Calculated properties

We ran DFT (PBEsol) on Co3Pt5 (space group #123) and found that its electron phonon coupling lambda (carriers by spin, minority) is 0.51 and its transport electron phonon coupling (carriers by spin, minority) is 0.57.